Simulation summary

1. α-phosphorus(V) nitride (C2/c), holes in the valence band: r2SCAN + SOC thermopower S with 1e+18 carriers/cm³ at 900 K 672 μV K⁻¹, thermopower S with 1e+19 carriers/cm³ at 900 K 475 μV K⁻¹, thermopower S with 1e+20 carriers/cm³ at 900 K 283 μV K⁻¹